| Compound | Space group | Theory | Mean atomic volume [Å3/atom] |
|---|---|---|---|
| rhombohedral NaTlS (sodium thallium sulfide) | R3̄m | r²SCAN+rVV10 | 27 |